First-principles data

ThCr2Si2-type Ir2YSi2, V_Ir[0] defect, Ir-rich; DFT-r2SCAN; ΔE_f without atomic relaxation 2.81 eV; variation of the total magnetic moment 0.0 μ_B